When InSb3S6 (Cmc21) is calculated with HSE06+D3, the conventional cell volume (40 atoms) is 973.6 Å³.
We ran MACE-MPA-0+D3(BJ) (machine-learned potential) on WSSe (P3̄m1, #164) and found that its conventional cell volume is 113.7 Å³ and its number of atoms in the cell is 6.
When Al₂GaY₅Si₇ (I4₁, #80) is calculated with r²SCAN, the volume of the conventional unit cell (60 atoms) is 1184 Å³.
When Ca2Ru2BC (P4mm) is calculated with PBEsol, the conventional cell volume (6 atoms) is 116.0 Å³.
When CoRu (R3̄m, #166) is calculated with PBEsol (remark: not the ground state), the unit-cell volume (hexagonal axes, 6 atoms) is 71.09 Å³.
We ran PBEsol on ordered In₀.₄Ga₀.₂Al₀.₄P (R3m, #160) and found that its unit cell volume (hexagonal axes, 30 atoms) is 668.6 Å³.
When B₂O₂NH (C2, #5) is calculated with HSE06, the unit cell volume is 258.2 Å³ and the number of formula units Z is 4.
We ran PET-OMat-S (machine-learned potential) on ordered In₀.₆Ga₀.₂Al₀.₂N (R3m, #160) and found that its unit cell volume (hexagonal axes) is 422.5 Å³ and its number of atoms in the cell is 30.
We ran r²SCAN on CuBeAs (R3̄m, #166) and found that its cell volume V (hexagonal axes, Z = 6) is 253.8 Å³.
When ZrSSe (Imma) is calculated with PBE, the unit cell volume (Z = 8) is 607.7 Å³ and the volume per atom is 25.32 Å³.
When SnNiLuLi (F4̄3m, #216) is calculated with MS0, the volume of the unit cell is 258.6 Å³ and the number of atoms in the cell is 16.
When MnSn(PO4)2 (C2/m) is calculated with r²SCAN+U, the conventional cell volume (24 atoms) is 288.2 Å³ and the volume per atom is 12.01 Å³.
When Dy2H4S (R-3m) is calculated with r²SCAN+rVV10, the unit cell volume (hexagonal axes, 21 atoms) is 244.7 Å³.
We ran PBE on Bi4P (I4/mmm) and found that its volume of the conventional unit cell (Z = 2) is 285.3 Å³ and its volume per atom is 28.53 Å³.
We ran r²SCAN on Ba2SrCa15 (C2/m) and found that its volume of the conventional unit cell is 1656 Å³, its number of atoms in the cell is 36 and its volume per atom is 46.00 Å³.
When GaRh₄Li₃ (Im3̄m, #229) is calculated with r²SCAN, the cell volume V (16 atoms) is 199.7 Å³ and the volume per atom is 12.48 Å³.